DFT (r2SCAN) gives the (0001) facet of xifengite (Fe5Si3) a work function of 3.98 eV.

DFT (r2SCAN) gives the (10-12) surface of W2GaC (space group P63/mmc) a work function of 4.22 eV.

DFT (r2SCAN) gives the hexagonal B2 La1 Rh3 (0001) surface (space group P6/mmm, no. 191) (outermost layer a half layer of Rh, subsurface LaB2) a work function of 3.98 eV.

DFT (r2SCAN) predicts that the tetragonal Ir1 Mg1 Rh1 V1 (101) surface (space group P4mm, no. 99) (outermost layer Mg, subsurface Ir) has a work function of 3.95 eV.

DFT-PBEsol predicts that the monoclinic Co1 Ni2 Si6 (33-1) surface (space group C2/c, no. 15) (nonmagnetic calculation) has a work function of 4.93 eV.

r2SCAN+rVV10 predicts that the rhombohedral As1 Na1 Te2 Zr2 (10-11) surface (space group R-3m, no. 166) (outermost layer Te, subsurface Na, Zr and As) has a work function of 3.48 eV.

DFT (r2SCAN) gives the C40 tantalum disilicide (0001) surface (space group P6422, no. 181) (outermost layer TaSi2, subsurface TaSi2) a work function of 4.21 eV. When TaSi2 (P6222) is measured, the work function is 4.71 eV (298 K).

DFT (r2SCAN) gives the rhombohedral N1 O1 Zr6 (10-11) surface (space group R32, no. 155) (outermost layer Zr, subsurface N, Zr and Zr) a work function of 3.06 eV.